Computed values

Task: estimate the r²SCAN+rVV10 result for the (112̄0) surface of AuSiP (R3m).
Answer: E_surf 1.05 J/m2

Q: What does r²SCAN give for WSi2 on Si(111), with segregated In?
A: The energy per unit interface area is 1.66 J/m2.